Simulation summary

PBE+D3(BJ) predicts that Ag3IS (R3) has a unit-cell volume (hexagonal axes) of 339.1 Å³, a number of atoms in the cell of 15 and a volume per atom of 22.61 Å³.

PBEsol predicts that Mo4RuV (P4/mmm) has a cell volume V of 87.94 Å³, a number of formula units Z of 1 and a volume per atom of 14.66 Å³.

HSE06+D3(BJ) predicts that SbTe2 (C2/m) has a volume of the unit cell (Z = 8) of 732.8 Å³.

PBEsol predicts that Lu2O7Zr2 (C2/m) has a conventional cell volume of 342.9 Å³ and a number of atoms in the cell of 22.

r2SCAN+rVV10 gives CsGaSe2-mC16 a volume of the conventional unit cell (16 atoms) of 532.3 Å³.

r2SCAN+U gives Fe4NO32P7Zn8 (P1) a unit-cell volume (Z = 1) of 618.3 Å³.

PBEsol predicts that MgO3Sn2 (Pmm2) has a unit cell volume (12 atoms) of 210.6 Å³.

GFN1-xTB (tight binding) gives SnPtMo2S8 (P-6m2) (remark: doubtful: it relaxed to a cell whose proportions differ from the given one's by over 8%) a cell volume V of 205.8 Å³ and a number of formula units Z of 1.